formula	space group	case	measured	method	S$_{vib}$ (300 K, SCPH, r2SCAN-corrected MLIP) [J/(mol K)]	temperature above which the structure is dynamically stable by SCPH with a machine-learning potential corrected to r2SCAN [K]
trigonal AlBaHSi	#156	temperature: 300	-	self-consistent phonons (a learned potential corrected by r2SCAN, on DFT's structure as the potential relaxed it when warm)	96.0	0.0
scheelite-type strontium tungsten oxide (SrWO4)	-	temperature: 300	standard entropy = 138.07 J/(mol K) (298 K)	self-consistent phonons (a learned potential corrected by r2SCAN, on DFT's structure as the potential relaxed it when warm)	136.2	0.0